| Crystal | Space group | System | Theory | Result |
|---|---|---|---|---|
| RhZnF5 | C2/c, No. 15 | (11-1) surface, top layer a half layer of Rh, then F, from the bulk band edges | DFT-r2SCAN | E_vac − E_VBM 7.30 eV |
| KIF2 | P63/mmc, No. 194 | -3% biaxial strain in the (10-10) plane | WC | lowest Γ-point phonon frequency excluding acoustic modes (imaginary reported as negative) -29.50 cm⁻¹ |
| ZnVO3 | Cmcm | - | r2SCAN+U | square root of the a-axis mean-square displacement of Zn at 298 K 0.085 Å; b-axis RMS displacement of Zn at 298 K 0.083 Å; root mean square atomic displacement (Zn, ∥ c, 298 K) 0.089 Å; square root of the a-axis mean-square displacement of V at 298 K 0.078 Å; b-axis RMS displacement of V at 298 K 0.075 Å; root mean square atomic displacement (V, ∥ c, 298 K) 0.076 Å |
| PdNi4La2Si3 | P-4m2, No. 115 | - | DFT-r2SCAN | first-neighbor distance r(Ni–Si) 2.34 Å; first-neighbor distance r(Ni–Pd) 2.48 Å; first-neighbor distance r(La–Ni) 3.08 Å |